DFT results

r²SCAN run on CsBiNb2O7 [Pmc21] finished: shear modulus = 39.6 GPa, Young's modulus = 98.1 GPa, Poisson ratio = 0.24, density = 6.19 g/cm³, hydrostatic bulk modulus = 61.1 GPa, universal anisotropy index = 0.76
r²SCAN+rVV10 run on monoclinic Ta7S12 [C2/m, no. 12] finished: mean Bader charge (Ta) = 1.71 e, mean Bader charge (S) = -1.00 e
r²SCAN+rVV10 run on monoclinic C16H13NO2S [Cc, no. 9] finished: mean electron mass = 3.60 m_e
derived from AMSET without the carriers' screening of phonons (r²SCAN's bands fitted to HSE06's, with spin-orbit coupling), and from the phonons' Boltzmann equation (r²SCAN) run on tetragonal Al2MoO6 [P42/mnm, no. 136] finished: peak figure of merit with electrons at 900 K for the lattice scaled from 300 K = 0.055
r²SCAN run on tetragonal NbTc2 [I4/mmm, no. 139] finished: volume = 15.5 Å³/atom
r²SCAN run on KBaAsO4 [Pnma] finished: quadrupole coupling size (Ba) = 49.5 MHz, highest NQR line (Ba) = 27.4 MHz, field gradient Vzz (As) = 0.96 ×10²¹ V/m², field gradient's asymmetry (As) = 0.61, quadrupole coupling size (As) = 7.20 MHz, highest NQR line (As) = 3.81 MHz
HSE06+SOC run on Ga0.8125In0.1875N/Ga0.9375Al0.0625N heterojunction, coherently strained to (0001)-oriented GaN finished: electron barrier from the first layer into the second = 0.597 eV, computed first layer's gap = 2.385 eV, computed second layer's gap = 3.346 eV
r²SCAN+U run on (10-12)-oriented trigonal ZnNiPdF6 surface [P-31c, no. 163], 2 F termination above 2 F and ZnNi, from the bulk band edges finished: surface electron affinity = 5.38 eV
r²SCAN run on Li4RhSnO6 [C2] finished: electrons per atom (filled shells, Rh 4d) = 7.0, band centre from the valence band top (filled shells, Rh 4d) = -3.23 eV, electrons per atom (filled shells, Sn 5s) = 0.7, band centre from the valence band top (filled shells, Sn 5s) = -6.89 eV, electrons per atom (filled shells, Sn 5p) = 0.9, band centre from the valence band top (filled shells, Sn 5p) = -4.87 eV
SG4 run on (11-20)-oriented rhombohedral BeZn3S2Se2 surface [R3m, no. 160], 3.8 Å thick film finished: surface electron affinity = 2.98 eV
HSE run on cubic TlHg2UCl6 [Fm-3m, no. 225] finished: computed band gap = 1.85 eV
r²SCAN run on rhombohedral Al4C3, under biaxial strain of -3% in the (10-10) plane, other dimensions fixed finished: mean distance to the nearest neighbour = 1.917 Å, shortest distance from C to its first shell of neighbours = 1.867 Å, longest distance from C to its first shell of neighbours = 2.160 Å
r²SCAN run on tetragonal Ti2PtIn [P4/mmm, no. 123] finished: bulk modulus = 148 GPa
r²SCAN run on FeNi5Pt2 [I4/mmm] finished: unscreened plasma energy of free electrons = 5.81 eV, least unscreened plasma energy over polarisations = 5.06 eV, plasmonic quality −ε1/ε2 at 633 nm = 0.60, sunlight absorbed by an opaque piece = 28 %, daylight through a 10 nm film = 17 %, width of hyperbolic range = 0.00 eV
r²SCAN run on monoclinic BaY2Si2S8 [Cc, no. 9] finished: bulk over shear modulus = 3.05, longitudinal sound speed = 4.36 km/s, transverse sound speed = 2.08 km/s, mean sound speed = 2.34 km/s, Debye temperature = 242 K, minimum lattice thermal conductivity = 0.57 W/(m K)
r²SCAN run on orthorhombic Ca4MgSi2N6 [Fddd, no. 70] finished: electron mass (along c) = 0.43 m_e, electron mass (along a) = 0.47 m_e, electron mass (along b) = 0.62 m_e
r²SCAN+U+rVV10 run on monoclinic Cs2WBr4F2 [C2/m, no. 12] finished: electrons per atom (filled shells, Cs 5p) = 6.0, band centre from the valence band top (filled shells, Cs 5p) = -7.48 eV, electrons per atom (filled shells, W 5d) = 3.7, band centre from the valence band top (filled shells, W 5d) = -3.53 eV, electrons per atom (filled shells, Br 4p) = 5.5, band centre from the valence band top (filled shells, Br 4p) = -2.23 eV
r²SCAN run on tetragonal MgAu2Sn [P4/mmm, no. 123], lithium substitutional on gold, 1 in every 16 substituted finished: substitution energy = -0.44 eV
r²SCAN+rVV10 run on orthorhombic Cs5GeAs3 [Pnma, no. 62] finished: vibrational free energy (50 K) = 14 meV/atom, vibrational free energy (100 K) = 3 meV/atom, vibrational free energy (200 K) = -33 meV/atom, vibrational free energy (298 K) = -81 meV/atom, vibrational free energy (600 K) = -272 meV/atom, vibrational free energy (1000 K) = -586 meV/atom
r²SCAN run on cubic Ag3Mg4F12 [Im-3, no. 204] finished: mean phonon frequency = 258 cm-1, Debye temperature of the mean phonon frequency = 494 K, widest phonon gap = 0 cm-1, zero point energy = 47.9 meV/atom, isochoric specific heat at 298 K = 0.629 J/(g K)
TM run on HfNiAuAl [P-3m1], (10-10) surface, 11.0 Å film finished: work function = 4.00 eV
r²SCAN+U run on Sr3Ti2MoO9 [C2/m] finished: elastic constant (C44) = 109 GPa, elastic constant (C55) = 114 GPa, elastic constant (C66) = 93.8 GPa, elastic constant (C15) = -9.0 GPa, elastic constant (C25) = 6.1 GPa, elastic constant (C35) = 9.2 GPa
r²SCAN+SOC run on orthorhombic Cu2GeO3 [Imm2, no. 44] (remark: The undoped crystal's own electrons and holes change the coefficient by 10 μV/K or more up to 10²⁰ per cm³ at 300 K, up to 10²¹ at 600 K and up to 10²¹ at 900 K, and the second set's often at heavier doping and lower temperature too. Those values, of which some even have their sign reversed, hang on the gap, and on giving electrons and holes the same relaxation time. r2SCAN can close a real gap. HSE06 gives these bands a gap of 1.30 eV) finished: undoped conductivity over relaxation time (a, 300 K) = 2.6 ×10¹⁸ per Ω m s, undoped conductivity over relaxation time (a, 600 K) = 6.3 ×10¹⁸ per Ω m s, undoped conductivity over relaxation time (a, 900 K) = 11 ×10¹⁸ per Ω m s, undoped conductivity over relaxation time (b, 300 K) = 1.2 ×10¹⁸ per Ω m s, undoped conductivity over relaxation time (b, 600 K) = 3.4 ×10¹⁸ per Ω m s, undoped conductivity over relaxation time (b, 900 K) = 6.6 ×10¹⁸ per Ω m s
r²SCAN+rVV10 run on cubic La4Si3 [I-43d, no. 220] finished: elongation of the equilibrium shape = 1, flatness of the equilibrium shape = 1, mean surface energy of the equilibrium shape = 1.15 J/m², formation energy of a 5 nm particle = -0.512 eV per atom, sphericity of the equilibrium shape = 0.98, share of the equilibrium shape on {100} = 20.9 %